Simulation summary

At the DFT-r2SCAN level, Sr₂SnO₂S₂ [C2/m] shows a shear modulus (VRH average) of 32.40 GPa, a modulus of elasticity (Hill average) of 83.60 GPa, a polycrystalline Poisson's ratio ν (Hill average) of 0.290, a longitudinal sound speed in the polycrystalline material of 4.870 km s⁻¹ and a transverse elastic wave velocity in the polycrystal of 2.648 km s⁻¹.